Calculations on Se$_2$O$_4$ (space group P$\bar{1}$) with r2SCAN+D4 yield a cell volume of 90.78 Å³ and a number of atoms in the cell of 6.
Calculations on B4PAs2Sb (space group R3m) with MS0 yield a cell volume (hexagonal axes, Z = 3) of 342.3 Å³ and a volume per atom of 14.26 Å³.
With SCAN, we obtain for Pb$_4$STe$_3$ (space group R$\bar{3}$m) a cell volume (hexagonal axes) of 770.7 Å³ and a number of formula units Z of 3.
Calculations on SnGeTe$_2$ (space group Pm) with rVV10 yield a cell volume of 138.1 Å³, a number of atoms in the cell of 4 and a volume per atom of 34.51 Å³.
Calculations on In$_3$GaN$_4$ (space group P2/m) with GFN1-xTB (tight binding) yield a cell volume of 214.6 Å³ and a number of formula units Z of 2.
With r2SCAN, we obtain for BaLa$_2$H$_7$ (space group I4/mmm) a cell volume (20 atoms) of 298.0 Å³ and a volume per atom of 14.90 Å³.
Calculations on ZnPbSn$_2$S$_2$Se$_2$ (space group P2/m) with HISS yield a cell volume of 199.6 Å³ and a number of formula units Z of 1.
With PBE, we obtain for Ta$_4$Pt$_3$Ni$_9$ (space group P$\bar{6}$m2) a cell volume (16 atoms) of 214.1 Å³.
Calculations on Tl$_2$Te$_3$ (space group C2/c) with r2SCAN+rVV10 yield a cell volume (20 atoms) of 667.4 Å³.
Calculations on TiMo4 (space group R-3m) with HSE06 yield a cell volume (hexagonal axes, 15 atoms) of 231.1 Å³ and a volume per atom of 15.40 Å³.
With SevenNet-l3i5 (machine-learned potential), we obtain for Ba2LuScAu2Te6 (space group C2/m) a cell volume (24 atoms) of 765.9 Å³ and a volume per atom of 31.91 Å³.
With r2SCAN+rVV10, we obtain for CsKPo$_2$ (space group P$\bar{6}$m2) a cell volume of 203.7 Å³, a number of formula units Z of 1 and a volume per atom of 50.92 Å³.
Calculations on LiLaAl3 (space group I4mm) with r2SCAN yield a cell volume of 208.7 Å³ and a number of atoms in the cell of 10.
With optB86b-vdW, we obtain for NH$_4$(Cl$_2$)(HCl)Cl (space group Cm) a cell volume (Z = 2) of 294.2 Å³.
Calculations on Ta$_3$W$_2$Ni (space group P4/mmm) with PBEsol yield a cell volume (Z = 1) of 94.68 Å³.
With optB88-vdW, we obtain for Na$_2$O (space group Pnma) a cell volume (12 atoms) of 160.3 Å³.
Calculations on Al$_8$As$_7$Bi (space group Pmm2) with PET-OMat-S (machine-learned potential) yield a cell volume of 394.0 Å³, a number of formula units Z of 1 and a volume per atom of 24.62 Å³.
With PBEsol, we obtain for CoFeBi$_2$O$_8$ (space group Cmmm) a cell volume (Z = 2) of 279.9 Å³.
Calculations on Al$_4$La (space group I4/mmm) with PBEsol yield a cell volume of 207.2 Å³, a number of formula units Z of 2 and a volume per atom of 20.72 Å³.
Calculations on Co$_2$NiCu$_2$ (space group Imm2) with MACE-MPA-0 (machine-learned potential) yield a cell volume (10 atoms) of 113.2 Å³.
Calculations on Be(OH)$_2$ (space group P$\bar{3}$m1) with r2SCAN+rVV10 yield a cell volume of 30.05 Å³ and a number of atoms in the cell of 5.
Calculations on Ba$_2$LaNbO$_6$ (space group R$\bar{3}$) with CHGNet 0.3.0 (machine-learned potential) yield a cell volume (hexagonal axes, Z = 3) of 501.2 Å³.
With PET-OMat-S (machine-learned potential), we obtain for DyCuPb (space group P4$_2$/mmc) a cell volume of 152.5 Å³ and a number of atoms in the cell of 6.
With HSE06, we obtain for ScAgZnAl (space group F$\bar{4}$3m) a cell volume (16 atoms) of 275.2 Å³.
With r2SCAN, we obtain for MnCr$_2$VTe$_6$ (space group R$\bar{3}$) a cell volume (hexagonal axes) of 782.4 Å³, a number of formula units Z of 3 and a volume per atom of 26.08 Å³.
With r2SCAN, we obtain for Rb$_3$YBr$_6$ (space group R$\bar{3}$) a cell volume (hexagonal axes) of 1238 Å³, a number of atoms in the cell of 30 and a volume per atom of 41.26 Å³.
With PET-OMAD-S (machine-learned potential), we obtain for rock-salt NaF a cell volume (Z = 4) of 100.4 Å³ and a volume per atom of 12.55 Å³.
Calculations on TaVO$_4$ (space group P4$_2$) with r2SCAN+U yield a cell volume (72 atoms) of 799.9 Å³ and a volume per atom of 11.11 Å³.
Calculations on Er$_5$Os$_3$Ag$_2$ (space group P4/mmm) with r2SCAN yield a cell volume (10 atoms) of 205.2 Å³ and a volume per atom of 20.52 Å³.
With r2SCAN, we obtain for MgPd$_7$Si$_2$ (space group I4/mmm) a cell volume (20 atoms) of 305.0 Å³.
Calculations on SrAg$_3$In (space group Cm) with r2SCAN yield a cell volume (Z = 2) of 243.6 Å³ and a volume per atom of 24.36 Å³.
Calculations on SF$_4$ (space group Fdd2) with r2SCAN+rVV10 yield a cell volume (40 atoms) of 579.2 Å³.